CaN (calcium nitride) in C2/m
functional: r2SCAN+rVV10
unit cell volume: 277.0 Å³
number of formula units Z: 8
volume per atom: 17.31 Å³